Computed values

formula & symmetry & case & theory & remark & result \\
\hline
MoNiCu2 & P4mm & - & DFT (PBEsol) & - & wavenumber of the lowest-lying optical phonon at the Brillouin zone centre (negative if imaginary) 136.3 cm⁻¹ \\
orthorhombic AlRuGa & Pmmm & - & SOGGA & - & wavenumber of the lowest-lying optical phonon at the Brillouin zone centre (negative if imaginary) 149.1 cm⁻¹ \\
Cu3Au-type VPt3 & - & uniaxial [001] strain of +3% & GAM & - & wavenumber of the lowest-lying optical phonon at the Brillouin zone centre (negative if imaginary) 116.2 cm⁻¹ \\
rhombohedral BaAu & R-3m & - & HSE06 hybrid DFT & doubtful & wavenumber of the lowest-lying optical phonon at the Brillouin zone centre (negative if imaginary) 44.87 cm⁻¹ \\
orthorhombic Ti3MoSi2 & Fmm2 & - & r2SCAN meta-GGA & - & wavenumber of the lowest-lying optical phonon at the Brillouin zone centre (negative if imaginary) 169.2 cm⁻¹ \\
ZnHfO3 & R3c & +0.75% uniaxial strain along [1-100] & DFT (PBEsol) & - & wavenumber of the lowest-lying optical phonon at the Brillouin zone centre (negative if imaginary) 77.37 cm⁻¹; average high-frequency dielectric constant 4.837; direction-averaged n(0) 2.199 \\
P2S3 & Pnma & - & rVV10 & - & wavenumber of the lowest-lying optical phonon at the Brillouin zone centre (negative if imaginary) -109.0 cm⁻¹ \\
MgAlIn2 & I-4m2 & - & MACE-MPA-0 (machine-learned potential) & - & wavenumber of the lowest-lying optical phonon at the Brillouin zone centre (negative if imaginary) 73.87 cm⁻¹ \\